r2SCAN gives ScRuRhSi2 [I-4m2, tetragonal] an absorptive part of the interband relative permittivity at 3 eV of 12 and an absorptive part of the interband relative permittivity at 5 eV of 8.8.
r2SCAN gives CaAuAs [P6_3/mmc, hexagonal] an absorptive part of the interband relative permittivity at 3 eV of 15 and an absorptive part of the interband relative permittivity at 5 eV of 7.2.